Simulation summary

compound; symmetry; theory; result
Ca(SCN)2·4H2O; #154; r2SCAN+rVV10 and r2SCAN; "Frohlich constant for electrons 3.64; polaron binding energy for electrons 150 meV; electron polaron effective mass 1.8 m_e; average ħω_LO 39 meV"
CoAuO2; #166; r2SCAN+U; "Frohlich constant for electrons 0.118; polaron binding energy for electrons 8.2 meV; electron polaron effective mass 0.81 m_e; α_h 0.126; polaron binding energy E_p (holes) 8.7 meV; average ħω_LO 69 meV"
alpha-calcium silicon nitride; -; DFT (r2SCAN); "Frohlich constant for electrons 3.91; polaron binding energy for electrons 274 meV; α_h 3.84; polaron binding energy E_p (holes) 270 meV"
BaAl2SiS6; #1; DFT (r2SCAN); "Frohlich constant for electrons 2.26; polaron binding energy for electrons 55 meV; electron polaron effective mass 0.69 m_e; α_h 4.42; polaron binding energy E_p (holes) 111 meV; h⁺ polaron eff. mass 6.0 m_e"
SrAg2SiSe4; #23; r2SCAN+rVV10 and r2SCAN; "Frohlich constant for electrons 0.925; polaron binding energy for electrons 17 meV; electron polaron effective mass 0.25 m_e; α_h 1.16; polaron binding energy E_p (holes) 21 meV; h⁺ polaron eff. mass 0.42 m_e"
RbCdAuS2; #54; r2SCAN+rVV10 and r2SCAN; "Frohlich constant for electrons 1.80; polaron binding energy for electrons 35 meV; electron polaron effective mass 0.58 m_e; α_h 2.67; polaron binding energy E_p (holes) 53 meV; h⁺ polaron eff. mass 1.6 m_e"
Sr2Zn2O2SeS; #156; DFT (r2SCAN); "Frohlich constant for electrons 1.19; polaron binding energy for electrons 49 meV; electron polaron effective mass 0.32 m_e; α_h 2.38; polaron binding energy E_p (holes) 99 meV"
B-V2O5; C2/c; DFT (r2SCAN); "Frohlich constant for electrons 2.08; polaron binding energy for electrons 169 meV; α_h 2.04; polaron binding energy E_p (holes) 171 meV"
caesium magnesium chloride (CsMgCl3); #194; r2SCAN+rVV10 and r2SCAN; "Frohlich constant for electrons 3.36; polaron binding energy for electrons 79 meV; electron polaron effective mass 0.77 m_e; α_h 7.74; average ħω_LO 22 meV"
BaLa2Sc2O7; #136; DFT (r2SCAN); "Frohlich constant for electrons 2.99; polaron binding energy for electrons 207 meV; average ħω_LO 66 meV"
Ba2ScO3F; I4mm; DFT (r2SCAN); "Frohlich constant for electrons 2.61; polaron binding energy for electrons 148 meV; electron polaron effective mass 0.96 m_e; α_h 5.89; average ħω_LO 55 meV"
terbium cobaltate (TbCoO3); #62; r2SCAN+U; "Frohlich constant for electrons 1.76; polaron binding energy for electrons 111 meV; average ħω_LO 62 meV"
Ag2BiAlS4; #31; DFT (r2SCAN); "Frohlich constant for electrons 1.07; polaron binding energy for electrons 32 meV; electron polaron effective mass 0.65 m_e; α_h 1.29; polaron binding energy E_p (holes) 40 meV; h⁺ polaron eff. mass 0.99 m_e"
trimagnesium diarsenate (Mg3(AsO4)2); #14; DFT (r2SCAN); "Frohlich constant for electrons 1.93; polaron binding energy for electrons 145 meV; electron polaron effective mass 0.67 m_e; average ħω_LO 73 meV"
ordered Zr0.5Ti0.5O2; #13; DFT (r2SCAN); "Frohlich constant for electrons 3.21; polaron binding energy for electrons 275 meV; α_h 2.82; polaron binding energy E_p (holes) 240 meV"
CaIrO3-type magnesium metagermanate; -; DFT (r2SCAN); "Frohlich constant for electrons 1.69; polaron binding energy for electrons 132 meV; electron polaron effective mass 0.43 m_e; α_h 4.26; polaron binding energy E_p (holes) 349 meV; h⁺ polaron eff. mass 6.0 m_e"